DFT results

## europium nickel germanide (EuNiGe3) [I4mm]
r²SCAN results
states at the Fermi level per eV per atom of its element (Eu 5d): 0.20
states at the Fermi level per eV per atom of its element (Eu 4f): 0.64
states at the Fermi level per eV per atom of its element (Ni 3d): 0.32
states at the Fermi level per eV per atom of its element (Ge 4s): 0.049
states at the Fermi level per eV per atom of its element (Ge 4p): 0.24

## Ca2La3NpN6 [P-1]
r²SCAN results
computed band gap: 0.00 eV

## BAs(110) with a Na overlayer
r2SCAN with HSE06 band edges results
remark: this method failed a lab check: a barrier's change between two contacts on one III–V crystal; this method failed a lab check: a barrier's change between two nitrides or other such compounds on Si or Ge
electron barrier: 1.29 eV
hole barrier: 0.48 eV

## C4H8CdO6 [P21/c]
HSE06 results
computed band gap: 6.27 eV

## ordered Sc0.5In0.5N [Pmmm]
LDA results
remark: doubtful
hole mass (harmonic mean over directions): 0.543 m_e

## In4GaB2P7 [Imm2]
r²SCAN results
density: 4.494 g/cm³
mean distance to the nearest neighbour: 2.259 Å
lattice constant a: 3.814 Å
lattice constant b: 27.26 Å
lattice constant c: 5.455 Å
mean distance from the P site to its first shell of neighbours: 2.330 Å

## rubidium protactinium tin sulfide (RbPaSnS4) [Imma]
r2SCAN+rVV10 shifted to the HSE06 gap results
refractive index at long wavelengths: 2.51
electronic permittivity: 6.30
refractive index at 589 nm: 2.82
birefringence at long wavelengths: 0.033
birefringence at 589 nm: 0.028
onset of direct absorption at 1 per μm: 2.14 eV

## bixbyite indium(III) oxide, Ti-Ga pair (Ti(In)–Ga(In))
HSE06 results
binding energy (positive if they attract) (Ga_In(+1) + Ti_In(+1) → Ga_In–Ti_In(+2)): 0.14 eV
binding energy (positive if they attract) (Ga_In(0) + Ti_In(+1) → Ga_In–Ti_In(+1)): 0.00 eV

## MnBPO [Pmc21]
r²SCAN results
net moment: 0.00 μB/atom

## LaIrAl [Pbcm]
r²SCAN results
interband ε2 (3 eV): 15
interband ε2 (5 eV): 8.4

## copper indium telluride (CuIn5Te8) [C2]
r2SCAN+rVV10 results
energy of formation: -0.40 eV/atom

## cobalt disilicide [I4/mcm], at 4.5 GPa
PBEsol results
lowest optical phonon at the zone centre (negative if imaginary): 179.2 cm⁻¹

## intermetallic Fe3Zn2 [R-3m]
r2SCAN+DMFT at 600 K with a fixed double counting, paramagnetic results
paramagnet's gap by DMFT: 0.0 eV
largest instantaneous local moment along one axis by DMFT: 2.14 μB
paramagnet's largest lasting local moment along one axis by DMFT: 1.40 μB

## zinc beryllium selenide (ZnBe2Se3) [Cc]
r2SCAN+U, scaled to measurement results
energy of Mn²⁺'s emission from r2SCAN+U: 2.12 eV

## InAl3Bi4 [Cm]
AM05 results
lowest optical phonon at the zone centre (negative if imaginary): 28.05 cm⁻¹

## C14H15NO [P-1]
r2SCAN+rVV10 results
energy above hull: 143 meV/atom
cohesive energy: 4.97 eV/atom
density: 1.33 g/cm³

## cesium manganese chloride (CsMn4Cl9) [I41/a]
HSE06 results
sizes of the largest moments within atomic spheres (Mn): 4.45 μB

## MgCd2HgS4 [I-42m], +1% biaxial strain in the (001) plane, other dimensions held
PBEsol results
lowest optical phonon at the zone centre (negative if imaginary): 44.03 cm⁻¹

## In2SiO5 [Pnnm], at 300 K
r²SCAN results
cubic forces at classical thermal displacements percent of harmonic: 15
four phonon percent of heat carrying phonons scattering: 7
tunnelling percent of conductivity: 4

## GaInZnSe2S2 [P1]
r²SCAN results
powder d: 21.6 pm/V
largest d with pump and harmonic polarised alike: 30.5 pm/V
Miller ratio: 0.169 pm/V

## Co6Ge2Si [Amm2]
r²SCAN results
elastic constant (C11): 250 GPa
elastic constant (C12): 120 GPa
elastic constant (C13): 158 GPa
elastic constant (C22): 330 GPa
elastic constant (C23): 168 GPa
elastic constant (C33): 303 GPa

## lithium bismuth indium oxide (Li4BiInO6) [C2]
at 0 K, r2SCAN results
largest clamped Pockels coefficient r: 0.98 pm/V
largest clamped n³r over the permittivity along the field: 0.26 pm/V
clamped n³r in the best direction: 7.2 pm/V

## intermetallic YIrAl4 [Pmma]
r²SCAN results
energy of formation: -0.74 eV/atom

## C17H11NO [Pc]
r2SCAN + spin-orbit coupling results
valence spin splitting: 0.00 meV
conduction spin splitting: 0.00 meV

## CHF3 [P63], at 8 GPa
CHGNet 0.3.0+D3(BJ) (machine-learned potential) results
volume: 8.3 Å³/atom

## Zr9S2(101) [I41/amd]/MgSb2O6(101) [P42/mnm]
r2SCAN+rVV10 results
remark: this method failed a lab check: work of separation
work of separation: 5.98 J/m²

## GeIrS [P21/c]
r²SCAN results
rms displacement at 298 K (Ge, a): 0.062 Å
rms displacement at 298 K (Ge, b): 0.059 Å
rms displacement at 298 K (Ge, c): 0.059 Å
rms displacement at 298 K (Ir, a): 0.054 Å
rms displacement at 298 K (Ir, b): 0.051 Å
rms displacement at 298 K (Ir, c): 0.053 Å

## palladium platinum silicide (PdPtSi) [P-62m]
r²SCAN results
plasma frequency: 3.84 eV
rms Fermi velocity: 6.86 ×10⁵ m/s
resistivity times mean free path: 23.5 ×10⁻¹⁶ Ω m²
lowest plasma frequency: 3.65 eV
highest plasma frequency: 4.19 eV
resistivity times mean free path along best axis: 18.7 ×10⁻¹⁶ Ω m²

## DyCr2Ge2 [I4/mmm]
r²SCAN results
net moment without 4f moments: 0.00 μB per formula unit

## lithium niobium oxide (LiNb2O5) [P1]
r²SCAN results
bulk modulus: 128 GPa

## lanthanum tantalum germanide (LaTa4Ge2) [Cmmm]
r²SCAN results
energy of formation: -0.37 eV/atom

## vacancy-ordered double perovskite cesium hexachlorotungstate(IV)
r2SCAN+U+rVV10 and HSE06 results
highest polar longitudinal frequency: 321 cm-1